When Ag3AsSe4 (Pmn21) is calculated with DFT-r2SCAN, the λ (r2SCAN, 0.1 holes/atom) is 0.62, the r2SCAN ωln for hole doping of 0.1 per atom is 7.0 meV, the anisotropic Tc at a doping of 0.1 holes per atom (r2SCAN) is 2.0 K and the r2SCAN-calculated critical temperature for superconductivity at a hole doping level of 0.1 per atom is 1.8 K.